Task: estimate the r2SCAN shifted to the HSE06 gap + spin-orbit coupling result for Ba2BiPaO6 in Fm-3m.
Answer: energy at which direct absorption first reaches 10 per micrometre 4.12 eV, direct optical absorption coefficient α at λ = 589 nm 0.00 per μm and maximum theoretical PV efficiency for a 0.5-micrometer-thick absorber (direct absorption only) 0.0 %

Q: What does r2SCAN+rVV10 shifted to the HSE06 gap give for GeTe in Cmcm?
A: The energy at which direct absorption first reaches 10 per micrometre is 0.91 eV and the maximum theoretical PV efficiency for a 0.5-micrometer-thick absorber (direct absorption only) is 11.6 %.

Task: estimate the r2SCAN+U shifted to the HSE06 gap result for K9Fe2O7 in P213.
Answer: energy at which direct absorption first reaches 10 per micrometre 4.55 eV, direct optical absorption coefficient α at λ = 589 nm 0.00 per μm and maximum theoretical PV efficiency for a 0.5-micrometer-thick absorber (direct absorption only) 1.0 %